Computed values

| Formula | Symmetry | System | lab value | Method | Remark | Result |
|---|---|---|---|---|---|---|
| zinc blende ZnSe | - | - | band gap = 2.67 eV (zincblende) | DD-RSH-CAM | - | computed minimum direct energy gap 2.981 eV |
| MnNaO<sub>2</sub> | P2<sub>1</sub>/c, #14 | - | MnNaO2 (β, Pmmn): density = 4.2 g/cm³ | r2SCAN+U | - | crystallographic density D<sub>x</sub> 4.29 g cm⁻³; ΔE vs. competing phases 35 meV atom⁻¹ |
| VCaSbO<sub>6</sub> | P-31c, #163 | holes in the valence band | - | HSE06+SOC | - | thermopower at 300 K for a doping level of 1e+18 cm⁻³ 792 uV/K; thermopower at 300 K for a doping level of 1e+19 cm⁻³ 594 uV/K; thermopower at 300 K for a doping level of 1e+20 cm⁻³ 395 uV/K; thermopower at 300 K for a doping level of 1e+21 cm⁻³ 195 uV/K |
| ZnPdTi<sub>2</sub> | I4/mmm, #139 | - | - | DFT-r2SCAN | - | average Bader volume of Ti 11.6 Å³; average Bader volume of Pd 21.9 Å³; average Bader volume of Zn 16.6 Å³ |
| Au<sub>3</sub>Zr<sub>5</sub>S | P6<sub>3</sub>/mcm, #193 | - | - | DFT-r2SCAN | - | G 54.4 GPa; Young modulus 144 GPa; Poisson's ratio 0.33; crystallographic density D<sub>x</sub> 10.2 g cm⁻³; bulk modulus of elasticity 138 GPa; universal elastic anisotropy (A<sub>U</sub>) 0.28 |
| V<sub>2</sub>Mg<sub>2</sub>CuO<sub>8</sub> | P2<sub>1</sub>/c, #14 | - | - | DFT-r2SCAN | - | Pugh's ductility index (B/G) 1.84; longitudinal speed of sound 7.01 km s⁻¹; transverse wave speed c<sub>T</sub> 3.94 km s⁻¹; Debye velocity 4.38 km s⁻¹; Θ<sub>D</sub> 586 K; lower limit of lattice thermal conductivity 1.7 W/m-K |
| OsSr<sub>2</sub>RbO<sub>5</sub> | Immm, #71 | - | - | r2SCAN shifted to the HSE06 gap | - | RI at 589 nm (along a) 2.74; n<sub>b</sub>(589 nm) 2.10; n<sub>c</sub>(589 nm) 2.17 |
| NiCo<sub>2</sub>(100) | Cmcm, #63 | terminated by Ni over Co and, on the other side, terminated by Co over Co | - | DFT-r2SCAN | - | surface energy γ̄ (mean of top and bottom surfaces) 2.70 J/m2; mean direction-averaged surface stress (tensile positive) 1.7 N/m |
| In<sub>2</sub>TeO<sub>6</sub> | P4<sub>2</sub>/mnm, #136 | - | - | DFT-r2SCAN | - | average Bader volume of In 11.5 Å³; average Bader volume of Te 8.6 Å³; average Bader volume of O 13.3 Å³ |
| VO(AsO4) | Cc | - | - | r2SCAN+rVV10 | - | electron self-trapping energy 0.45 eV; electron polaron level below the CBM 1.12 eV; self-trapping energy E<sub>ST</sub> of an electron polaron on a metal or metalloid atom 0.45 eV |
| AlCdSbTe | R3m, #160 | ISPIN = 1 | - | DFT-HSE06 | - | computed E<sub>gap</sub> 1.62 eV |
| PbNiF<sub>6</sub> | R-3, #148 | - | - | revPBE0 | - | computed E<sub>gap</sub> 3.69 eV |
| InSiSe<sub>3</sub> | C2/m, #12 | Se vacancy (V<sub>Se</sub>), lattice site 4i, frac. coords [0.31, 0, 0.39] | - | r2SCAN+rVV10 with HSE06 band edges | further charges may be stable; From another starting structure this defect rearranged the whole cell, so a lower form exists, its energies are upper limits, and its levels may be wrong | zero-phonon transition energy for electron capture by the q = +1 defect 1.04 eV; reorganisation energy λ for electron capture by a centre of charge +1 0.63 eV; average phonon energy ⟨ħω⟩ for electron trapping at a defect of charge +1 24 meV; lower bound on the Huang–Rhys factor S for electron capture in charge state +1 26.1; classical barrier for nonradiative electron capture in the +1 charge state 0.07 eV |
| YPd5S | P4/mmm | - | - | DFT-r2SCAN | - | V<sub>zz</sub>(Y) 0.21 ×10²¹ V/m²; asymmetry parameter η of the Y EFG tensor 0.00; V<sub>zz</sub>(S) 4.77 ×10²¹ V/m²; asymmetry parameter η of the S EFG tensor 0.00; abs(C<sub>Q</sub>) for S 8.00 MHz; max. NQR freq. (S) 4.00 MHz |
| NbBa<sub>2</sub>Li<sub>3</sub>N<sub>4</sub> | C2/c, #15 | - | - | DFT-r2SCAN | - | maximum polar LO phonon wavenumber 816 cm⁻¹ |
| HfCa<sub>6</sub>O<sub>8</sub> | Fm-3m, #225 | Li atom occupying a Ca lattice site (Li<sub>Ca</sub>) | - | DFT-HSE06 | further charges may be stable | (+1/0) charge transition level above the VBM 0.52 eV; donor ionization energy (+1/0) 5.32 eV; acceptor ionization energy (0/−1) 0.71 eV; (0/−1) charge transition level below the CBM 5.13 eV |
| cation-ordered rock salt NbLi<sub>3</sub>O<sub>4</sub> | - | n-type carriers | - | r2SCAN+SOC | - | maximum PF/τ at 300 K 11 ×10¹⁰ W/(m K² s); maximum PF/τ at 600 K 19 ×10¹⁰ W/(m K² s); maximum PF/τ at 900 K 20 ×10¹⁰ W/(m K² s) |
| BaAlBO<sub>3</sub>F<sub>2</sub> | P-62c, #190 | K atom occupying a Ba lattice site (K<sub>Ba</sub>), under the most favorable growth conditions for the defect | - | r2SCAN with HSE06 band edges | further charges may be stable | energy of formation for net charge 0 with the electron chemical potential at the VBM 1.94 eV; energy of formation for net charge -1 with the electron chemical potential at the VBM 3.68 eV |
| C<sub>13</sub>H<sub>13</sub>CuKN<sub>2</sub>O<sub>3</sub>S | P-1, #2 | - | - | r2SCAN+rVV10 | - | elastic constant C<sub>44</sub> 6.3 GPa; elastic constant C<sub>55</sub> 9.1 GPa; elastic constant C<sub>66</sub> 4.1 GPa; elastic constant C<sub>14</sub> 0.9 GPa; elastic constant C<sub>15</sub> -5.0 GPa; elastic constant C<sub>16</sub> -2.1 GPa |
| Au<sub>2</sub>Pt<sub>4</sub>La<sub>3</sub> | C2/m, #12 | - | - | DFT-r2SCAN | - | La-5d N(E<sub>F</sub>) per eV per La atom 0.54; La-4f N(E<sub>F</sub>) per eV per La atom 0.056; Pt-5d N(E<sub>F</sub>) per eV per Pt atom 0.21; Au-5d N(E<sub>F</sub>) per eV per Au atom 0.088 |
| C<sub>4</sub>H<sub>20</sub>Cl<sub>6</sub>Ir<sub>2</sub>O<sub>6</sub> | P-1, #2 | - | - | r2SCAN+D3(BJ) | doubtful | m<sub>e</sub>* 3.98 m₀ |
| CdTe | P6422 | - | - | r2SCAN+SOC | The undoped crystal's own electrons and holes change the coefficient by 10 μV/K or more up to 10¹⁹ per cm³ at 900 K, and the second set's often at heavier doping and lower temperature too. Those values hang on the gap, and on giving electrons and holes the same relaxation time. r2SCAN usually makes a gap too narrow. HSE06 gives these bands a gap of 0.81 eV | Seebeck coefficient along a at zero doping and T = 300 K -722 uV/K; Seebeck coefficient along a at zero doping and T = 600 K -378 uV/K; Seebeck coefficient along a at zero doping and T = 900 K -260 uV/K; Seebeck tensor component S<sub>cc</sub> at 900 K without doping -132 uV/K |
| crystalline Ni<sub>3</sub>Ta in contact with a-Al<sub>2</sub>O<sub>3</sub>, with 7 O/nm² at the interface | - | - | - | r2SCAN with HSE06 band edges | a learned potential made the glass; doubtful | p-type Schottky barrier 3.102 eV |
| Sn<sub>3</sub>HgTeSe<sub>3</sub> | Amm2, #38 | lattice parameters set to PbSn<sub>3</sub>TeSe<sub>3</sub> values | - | optB88-vdW | - | near-Fermi-level density of states (DOS, window half-width ≈ 0.2 eV) 0.292 states/eV per atom |